* C14 Laves phase TiFe₂ (P6₃/mmc): r2SCAN+DMFT at 600 K with a fixed double counting share of the density of states projected onto magnetic ions at the poorer gap edge in dynamical mean-field theory (0 if there is no gap or a wide band sets it) 0.00 %
* Pr5Co19B6 (P6/mmm): r2SCAN+DMFT at 600 K with a fixed double counting (remark: 4f levels left out) share of the density of states projected onto magnetic ions at the poorer gap edge in dynamical mean-field theory (0 if there is no gap or a wide band sets it) 0.00 %
* Zr₉CoPd₈CuPb₉ (I4̄m2), double counting: fixed, bands: r2scan, kelvin: 600: r2SCAN+DMFT at 600 K with a fixed double counting share of the density of states projected onto magnetic ions at the poorer gap edge in dynamical mean-field theory (0 if there is no gap or a wide band sets it) 0.00 %
* CaLa₂Fe₃C₆ (Amm2), double counting: fixed, bands: r2scan, kelvin: 600: r2SCAN+DMFT at 600 K with a fixed double counting share of the density of states projected onto magnetic ions at the poorer gap edge in dynamical mean-field theory (0 if there is no gap or a wide band sets it) 0.00 %
* Zr₂CoCuSn₂ (I4̄2d), double counting: fixed, bands: pbesol, kelvin: 600: PBEsol+DMFT at 600 K with a fixed double counting share of the density of states projected onto magnetic ions at the poorer gap edge in dynamical mean-field theory (0 if there is no gap or a wide band sets it) 0.00 %
* La₂CoN₂ (I4/mmm), double counting: fixed, bands: r2scan, kelvin: 600: r2SCAN+DMFT at 600 K with a fixed double counting share of the density of states projected onto magnetic ions at the poorer gap edge in dynamical mean-field theory (0 if there is no gap or a wide band sets it) 0.00 %
* Ba₄Nb₃O₁₀ (I4/mmm): PBEsol+DMFT at 600 K share of the density of states projected onto magnetic ions at the poorer gap edge in dynamical mean-field theory (0 if there is no gap or a wide band sets it) 0.00 %
* Zr₃TaC₄ (Pm3̄m): PBEsol+DMFT at 600 K with a fixed double counting share of the density of states projected onto magnetic ions at the poorer gap edge in dynamical mean-field theory (0 if there is no gap or a wide band sets it) 0.00 %
* Cr₂CN (P6₃/mmc), double counting: fixed, bands: r2scan, kelvin: 600: r2SCAN+DMFT at 600 K with a fixed double counting share of the density of states projected onto magnetic ions at the poorer gap edge in dynamical mean-field theory (0 if there is no gap or a wide band sets it) 0.00 %
* HfNbWFe3 (R3m), double counting: fixed, bands: r2scan, kelvin: 600: r2SCAN+DMFT at 600 K with a fixed double counting share of the density of states projected onto magnetic ions at the poorer gap edge in dynamical mean-field theory (0 if there is no gap or a wide band sets it) 0.00 %
* Ti₃CrAl₂N₂ (P6₃/mmc), double counting: following, bands: pbesol, kelvin: 600: PBEsol+DMFT at 600 K share of the density of states projected onto magnetic ions at the poorer gap edge in dynamical mean-field theory (0 if there is no gap or a wide band sets it) 0.00 %
* MnTiN (P4/nmm), double counting: following, bands: r2scan, kelvin: 600: r2SCAN+DMFT at 600 K share of the density of states projected onto magnetic ions at the poorer gap edge in dynamical mean-field theory (0 if there is no gap or a wide band sets it) 0.00 %
* D03 Fe₃Ga (Fm3̄m): PBEsol+DMFT at 600 K with a fixed double counting share of the density of states projected onto magnetic ions at the poorer gap edge in dynamical mean-field theory (0 if there is no gap or a wide band sets it) 0.00 %, mean persistent Fe moment (DMFT) 1.57 Bohr magnetons
* Y₄Ni₃Sn₄ (R3), double counting: fixed, kelvin: 600: PBEsol+DMFT at 600 K with a fixed double counting share of the density of states projected onto magnetic ions at the poorer gap edge in dynamical mean-field theory (0 if there is no gap or a wide band sets it) 0.00 %
* TiVMn4Al2 (P4/mmm), double counting: fixed, bands: r2scan, kelvin: 600: r2SCAN+DMFT at 600 K with a fixed double counting share of the density of states projected onto magnetic ions at the poorer gap edge in dynamical mean-field theory (0 if there is no gap or a wide band sets it) 0.00 %
* hexagonal MnScO₃: r2SCAN+DMFT at 600 K share of the density of states projected onto magnetic ions at the poorer gap edge in dynamical mean-field theory (0 if there is no gap or a wide band sets it) 67 %
* Ni₃AuS₄ (R3̄m), double counting: fixed, bands: pbesol, kelvin: 600: PBEsol+DMFT at 600 K with a fixed double counting share of the density of states projected onto magnetic ions at the poorer gap edge in dynamical mean-field theory (0 if there is no gap or a wide band sets it) 0.00 %
* Sr2TiVN4 (P4/nmm), u: 4.0, double counting: following, bands: pbesol, kelvin: 600: PBEsol+DMFT at 600 K with U = 4 eV share of the density of states projected onto magnetic ions at the poorer gap edge in dynamical mean-field theory (0 if there is no gap or a wide band sets it) 0.00 %
* Na2NiN (P-3m1), double counting: fixed, bands: r2scan, kelvin: 600: r2SCAN+DMFT at 600 K with a fixed double counting share of the density of states projected onto magnetic ions at the poorer gap edge in dynamical mean-field theory (0 if there is no gap or a wide band sets it) 0.00 %
* Co₂PdZn₂ (P4/mmm): r2SCAN+DMFT at 600 K with a fixed double counting share of the density of states projected onto magnetic ions at the poorer gap edge in dynamical mean-field theory (0 if there is no gap or a wide band sets it) 0.00 %
* 1T-cobalt diselenide, double counting: fixed, bands: r2scan, kelvin: 600: r2SCAN+DMFT at 600 K with a fixed double counting share of the density of states projected onto magnetic ions at the poorer gap edge in dynamical mean-field theory (0 if there is no gap or a wide band sets it) 0.00 %